At the r²SCAN level, La4Pt2Au3 (P-3m1) shows a volume of the unit cell (Z = 1) of 222.5 Å³.
At the PBE+D3(BJ) level, SnSSe (P3m1, #156) shows a unit cell volume of 216.4 Å³ and a number of formula units Z of 3.
According to PET-OMat-S (machine-learned potential), NbW2Ir3 (P4/mmm, #123) has a volume of the unit cell of 93.05 Å³ and a number of formula units Z of 1.
According to PET-OMAD-S (machine-learned potential), AgGa2PSe2 (I-4m2) has a cell volume V of 274.0 Å³ and a number of atoms in the cell of 12.
At the PET-OMat-S (machine-learned potential) level, ordered AlP0.25As0.5Sb0.25 (Pmm2, #25) shows a unit cell volume (8 atoms) of 194.9 Å³ and a volume per atom of 24.36 Å³.
According to r2SCAN+rVV10, RbBi2CuTeSe3 (Cmcm, #63) has a unit cell volume (32 atoms) of 934.7 Å³.
At the GGA-PBEsol level, GeC7 (P-43m, #215) shows a conventional cell volume (8 atoms) of 56.61 Å³.
According to MACE-MPA-0 (machine-learned potential), CoNi3Ge4 (R3) has a unit cell volume (hexagonal axes, 24 atoms) of 306.1 Å³ and a volume per atom of 12.75 Å³.
According to revPBE, SrZnTaO4 (I4mm, #107) has a conventional cell volume (14 atoms) of 205.6 Å³.
According to GGA-PBEsol, W3Co3Ge2Si (P-62m, #189) has a cell volume V (9 atoms) of 116.0 Å³.
At the MACE-MPA-0 (machine-learned potential) level, BiTaSe4 (Cmmm, #65) shows a volume of the unit cell (Z = 2) of 341.2 Å³.
According to r2SCAN+rVV10, Ba3GaSb3 (Cmce, #64) has a unit-cell volume of 2143 Å³, a number of atoms in the cell of 56 and a volume per atom of 38.26 Å³.
At the GGA-PBEsol level, Fe2Co5Ni3 (P3m1) shows a unit-cell volume of 105.1 Å³ and a number of formula units Z of 1.
According to r²SCAN, Pd3Te (I-4, #82) has a cell volume of 556.8 Å³ and a number of formula units Z of 8.
According to r2SCAN+rVV10, CaAl2TaN4 (P-3m1, #164) has a conventional cell volume of 91.04 Å³ and a number of formula units Z of 1.
According to r2SCAN+rVV10, Na4BaAsP (R3m, #160) has a volume of the unit cell (hexagonal axes) of 541.2 Å³, a number of formula units Z of 3 and a volume per atom of 25.77 Å³.
According to r²SCAN, Cu3PtO6 (Cmmm, #65) has a unit cell volume of 205.4 Å³, a number of atoms in the cell of 20 and a volume per atom of 10.27 Å³.
According to HSE, LiScZrSn2Ta2O13 (P21, #4) has a unit cell volume of 463.2 Å³, a number of formula units Z of 2 and a volume per atom of 11.58 Å³.
At the DFT-LDA level, ordered ZnS0.5Se0.25Te0.25 (R3m, #160) shows a cell volume V (hexagonal axes) of 516.6 Å³, a number of atoms in the cell of 24 and a volume per atom of 21.52 Å³.
At the r²SCAN level, Y23AgAl8O48 (Pm, #6) shows a unit cell volume (Z = 1) of 1048 Å³.
At the PBE+D3(BJ) level, AlB3N3P (Pmm2, #25) shows a unit cell volume (Z = 1) of 88.96 Å³ and a volume per atom of 11.12 Å³.
At the rev-vdW-DF2 level, Sc2Se2Te (R3m, #160) shows a volume of the conventional unit cell (hexagonal axes, Z = 3) of 381.6 Å³ and a volume per atom of 25.44 Å³.
According to PET-OMAD-S (machine-learned potential), NaIn3 (Pm-3m) has a volume of the conventional unit cell of 98.49 Å³ and a number of atoms in the cell of 4.
At the GGA-PBE level, NbAs2 (C2/m, #12) shows a unit cell volume (Z = 4) of 220.1 Å³ and a volume per atom of 18.34 Å³.
At the r²SCAN level, Ag2GeTe3 (Cmc21) shows a cell volume (Z = 4) of 753.6 Å³.
According to r²SCAN, Zr3Pd2N (Cmmm, #65) has a cell volume V of 199.1 Å³ and a number of atoms in the cell of 12.
According to GGA-PBEsol, LuCuS2 (P3m1, #156) has a cell volume V of 74.88 Å³ and a number of formula units Z of 1.
According to r²SCAN, Rb2Sc2Bi2Se (I4/mmm, #139) has a cell volume (14 atoms) of 491.7 Å³.
According to DFT-LDA, alpha-SnO has a conventional cell volume (Z = 2) of 66.63 Å³.
At the r²SCAN level, Ra2NpCmO6 (C2/m, #12) shows a cell volume of 350.8 Å³ and a number of atoms in the cell of 20.
According to r2SCAN+rVV10, BaSbAs (P21/m, #11) has a unit cell volume (6 atoms) of 193.3 Å³.
At the HSEsol level, CsCuAl2Se4 (Ima2) shows a volume of the conventional unit cell (32 atoms) of 989.1 Å³.